Calculated properties

Crystal & Symmetry & Method & Largest spin moment within a sphere [μB] \\
\hline
RuMn$_5$ & C2/m & r2SCAN & 3.73 \\